DFT results

Calculations on Bi₂Cd (space group I4₁22, #98) with r2SCAN+rVV10 yield a compression modulus of 32 GPa. Calculations on GaIr₄Sn₃Y₂ (space group P4̄m2, #115) with r²SCAN yield a compression modulus of 146 GPa. With r²SCAN, we obtain for SnGe3W4O16 (space group R3) a compression modulus of 14 GPa. Calculations on CGe₂Mn₂Zr₂ (space group I4/mmm, #139) with GGA-PBEsol yield a compression modulus of 178 GPa. With r²SCAN, we obtain for H₂LiNO₃S (space group Pca2₁, #29) a compression modulus of 15 GPa. Calculations on MnO₈W₂Y (space group P1, #1) with r2SCAN+U yield a compression modulus of 101 GPa. With r²SCAN, we obtain for double perovskite La₂LiO₆Os a compression modulus of 106 GPa. Calculations on BCVW (space group Pmn2₁, #31) (m/n superlattice, m = 1, n = 1) with PET-OMat-S (machine-learned potential) yield a compression modulus of 265 GPa. With r²SCAN, we obtain for SrPtAu2In (space group Imm2) a compression modulus of 84 GPa. Calculations on B₂LaO₆Rh (space group R3̄, #148) with r²SCAN yield a compression modulus of 164 GPa. With HSE, we obtain for Ga₂RhRu (space group P4/mmm, #123) a compression modulus of 226 GPa. Calculations on Pt5Al (space group P4/mmm) with HSE yield a compression modulus of 250 GPa. With r²SCAN, we obtain for RhSiZr₄ (space group P4/mcc, #124) a compression modulus of 133 GPa. Calculations on AsB₃PSb (space group Imm2, #44) with PET-OMat-S (machine-learned potential) yield a compression modulus of 122 GPa. Calculations on Ni₆PdV (space group P4/mmm, #123) with r²SCAN yield a compression modulus of 216 GPa. Calculations on Ag₂GaInSe₄ (space group I4̄, #82) with r²SCAN yield a compression modulus of 54 GPa. With r²SCAN, we obtain for As₂FeMg₂Ru (space group C2/m, #12) a compression modulus of 100 GPa. With rVV10, we obtain for BaBi₂S₄ (space group R3̄m, #166) a compression modulus of 40 GPa. With PET-OMat-S (machine-learned potential), we obtain for N₆Ti₂VZr₃ (space group P3̄m1, #164) a compression modulus of 242 GPa. Calculations on AgSbO₃ (silver antimonate) (space group Pmma, #51) with r²SCAN yield a compression modulus of 136 GPa. Calculations on FeGaRh₆ (space group C2/m, #12) with r²SCAN yield a compression modulus of 242 GPa. Calculations on Cd₂Mg₂SSe₂Te (space group Amm2, #38) with GGA-PBEsol yield a compression modulus of 47 GPa. Calculations on TlErTe2 (space group R-3m) with r2SCAN+rVV10 yield a compression modulus of 37 GPa. With r²SCAN, we obtain for Rh₄YZn₃ (space group P4/mmm, #123) a compression modulus of 161 GPa. With r²SCAN, we obtain for V3W2Cr (space group Cmmm) a compression modulus of 200 GPa. Calculations on LiSr3Tl (space group Cmcm) with r²SCAN yield a compression modulus of 19 GPa. With r2SCAN+rVV10, we obtain for C13H11ClO3 (space group P21) a compression modulus of 12 GPa. With r²SCAN, we obtain for TiAuIn2 (space group P4/mmm) a compression modulus of 97 GPa. Calculations on W4Cr3 (space group R-3m) with SevenNet-0 (machine-learned potential) yield a compression modulus of 277 GPa. With r²SCAN, we obtain for LiTaO₃ (lithium tantalate) (space group P4mm, #99) a compression modulus of 156 GPa. Experiment gives LiTaO3 (trigonal, R3c) a bulk modulus of 126.36 GPa (298 K, adiabatic, Hill average of single-crystal elastic constants). With HSE, we obtain for BaBi₂LaPt₂ (space group P3̄m1, #164) a compression modulus of 65 GPa. Calculations on LaPdSr₃ (space group I4mm, #107) with HSE yield a compression modulus of 17 GPa.